Computed values

Q: What does rSCAN give for Al2S3 in C2/m (remark: doubtful: it includes the strain energy of another functional's geometry)?
A: The ΔE relative to I41md is 5.76 meV atom⁻¹.